Calculated properties

| compound | space group | case | method | result |
|---|---|---|---|---|
| hexagonal Ag1 Nd3 Se7 Si1 | P63, no. 173 | at 600 K | r2SCAN+rVV10 | a-axis κph within one 100 nm crystallite 0.66 W m⁻¹ K⁻¹; intragranular κ_lat along the b axis (grain size 100 nm) 0.66 W m⁻¹ K⁻¹; κL ∥ c (within one 100 nm grain) 1.1 W m⁻¹ K⁻¹ |
| monoclinic Np1 O6 Sr2 Zn1 | C2/m, no. 12 | - | r2SCAN | average volume per atom 14 Å3/atom |